Calculated properties

PET-OMat-S (machine-learned potential) run on CuMnLaGe2 in I-4m2, tetragonal finished: unit cell volume = 189.0 Å³, number of formula units Z = 2
r2SCAN+SOC run on Ga4MoVZr in I-4m2, tetragonal finished: unit cell volume = 219.2 Å³, number of formula units Z = 2
DFT-PBEsol run on Nb6CrOsRu4 in Immm finished: unit cell volume (Z = 2) = 367.3 Å³
PBE+D3(BJ) run on W2S3Te in Imm2 finished: unit cell volume = 464.3 Å³, number of formula units Z = 4
MACE-MPA-0 (machine-learned potential) run on SnY2GeO7 in Cm, monoclinic finished: unit cell volume = 337.9 Å³, number of formula units Z = 2, volume per atom = 15.36 Å³
BEEF-vdW run on KHS in P21/m, monoclinic finished: unit cell volume = 149.2 Å³, number of formula units Z = 2
r2SCAN+U run on CdMnO2 in I-42d finished: unit cell volume = 235.5 Å³, number of atoms in the cell = 16, volume per atom = 14.72 Å³
r2SCAN+D4 run on CdSr2I6 in P-31m, trigonal finished: unit cell volume (Z = 1) = 391.4 Å³